Q: What does HSE06+SOC give for the junction between Si0.375Ge0.625 and Si on a (001) Ge substrate?
A: The ΔEc (Si relative to Si0.375Ge0.625) is -0.556 eV, the ΔEv (Si0.375Ge0.625 relative to Si) is 0.305 eV, the calculated energy gap of Si0.375Ge0.625 is 0.719 eV and the calculated energy gap of Si is 0.469 eV.

Q: What does DFT-LDA give for Nb2MoPt in Fm-3m?
A: The lowest zone-centre optic mode frequency (negative when imaginary) is 114.6 cm⁻¹.

Q: What does HSE give for a (3 1 -1)-oriented ordered Hg0.5Cd0.5O surface in C2/m (O termination above HgCd, from the bulk band edges)?
A: The surface ionization energy is 6.03 eV.

Task: estimate the r2SCAN with HSE06 band edges result for the O self-interstitial (O(i)) in Al2MoO6 in P42/mnm (in the growth limit that most favours this defect) (remark: further charges may be stable).
Answer: formation energy ΔEf with the Fermi level at the center of the bandgap 3.84 eV